Calculated properties

Crystal	Space group	Functional	Result
yttrium zinc silicide Y₂Zn₅Si	Cmcm	r2SCAN meta-GGA	elastic constant (C11) 173 GPa; elastic constant (C12) 42.1 GPa; elastic constant (C13) 52.8 GPa; elastic constant (C22) 185 GPa; elastic constant (C23) 37.0 GPa; elastic constant (C33) 186 GPa
C₁₀H₁₂O₄N₂	P1̄	r2SCAN+rVV10	elastic constant (C45) -2.9 GPa; elastic constant (C46) 7.5 GPa; elastic constant (C56) -0.4 GPa
Ta4WGeB2	I4/mcm	r2SCAN meta-GGA	elastic constant (C11) 509 GPa; elastic constant (C12) 141 GPa; elastic constant (C13) 164 GPa; elastic constant (C33) 438 GPa; elastic constant (C44) 207 GPa; elastic constant (C66) 161 GPa
SrAg2SnSe2S2	C2	r2SCAN+rVV10	elastic constant (C44) 16.4 GPa; elastic constant (C55) 19.9 GPa; elastic constant (C66) 14.6 GPa; elastic constant (C15) -10.9 GPa; elastic constant (C25) -4.3 GPa; elastic constant (C35) -11.8 GPa
Sr₂CuSbS₅	Cmc2₁	r2SCAN meta-GGA	elastic constant (C11) 129 GPa; elastic constant (C12) 28.3 GPa; elastic constant (C13) 36.3 GPa; elastic constant (C22) 59.6 GPa; elastic constant (C23) 36.8 GPa; elastic constant (C33) 52.5 GPa
Bi₂SbTe₃	P3̄m1	r2SCAN+rVV10	elastic constant (C11) 75.2 GPa; elastic constant (C12) 20.6 GPa; elastic constant (C13) 21.2 GPa; elastic constant (C33) 33.6 GPa; elastic constant (C44) 25.0 GPa; elastic constant (C14) 13.4 GPa
magnesium scandium hafnium nitride MgSc₃Hf₂N₆	C2/m	r2SCAN meta-GGA	elastic constant (C44) 162 GPa; elastic constant (C55) 175 GPa; elastic constant (C66) 182 GPa; elastic constant (C15) -7.3 GPa; elastic constant (C25) 3.3 GPa; elastic constant (C35) 3.6 GPa
potassium holmium molybdenum oxide KHoMo₂O₈	Pbcn	r2SCAN meta-GGA	elastic constant (C11) 111 GPa; elastic constant (C12) 21.7 GPa; elastic constant (C13) 28.8 GPa; elastic constant (C22) 34.7 GPa; elastic constant (C23) 25.0 GPa; elastic constant (C33) 73.9 GPa
MnPt5Si	P4/mmm	r2SCAN meta-GGA	elastic constant (C11) 317 GPa; elastic constant (C12) 203 GPa; elastic constant (C13) 166 GPa; elastic constant (C33) 307 GPa; elastic constant (C44) 87.1 GPa; elastic constant (C66) 132 GPa
nickel germanide Ni₃Ge₄	C2/m	r2SCAN meta-GGA	elastic constant (C44) 77.6 GPa; elastic constant (C55) 49.9 GPa; elastic constant (C66) 60.7 GPa; elastic constant (C15) -47.5 GPa; elastic constant (C25) 13.5 GPa; elastic constant (C35) -15.2 GPa
MnTaO₃F	P1̄	r2SCAN+U	elastic constant (C24) 4.0 GPa; elastic constant (C25) -0.1 GPa; elastic constant (C26) -1.0 GPa; elastic constant (C34) 33.0 GPa; elastic constant (C35) 1.5 GPa; elastic constant (C36) 0.2 GPa
CsRu(NH₃)₆(ClO₄)₂Cl₂	R3̄	r2SCAN+rVV10	elastic constant (C11) 25.9 GPa; elastic constant (C12) 17.9 GPa; elastic constant (C13) 17.3 GPa; elastic constant (C33) 47.6 GPa; elastic constant (C44) 11.6 GPa; elastic constant (C14) 1.3 GPa